Calculated properties

formula & symmetry & method & volume of the unit cell [Å³] & number of formula units Z & volume per atom [Å³] \\
\hline
Br₄I₄In₄LaTl & I-4 & r2SCAN meta-GGA & 1066 & 2 & 38.06 \\